Simulation summary

We ran HSE06+SOC on Ca1 In4 Ir1 in No. 51 and found that its carrier concentration n = p in the undoped material at 300 K is 3.4e+21 cm⁻³, its carrier concentration n = p in the undoped material at 600 K is 3.4e+21 cm⁻³ and its carrier concentration n = p in the undoped material at 900 K is 3.4e+21 cm⁻³.
When ordered Hf0.8Zr0.2S1.8Te0.2 in No. 156 (+3% axial strain in the [11-20] direction) is calculated with r2SCAN+D3(BJ), the mean lateral strain ε_lat is -0.578 %.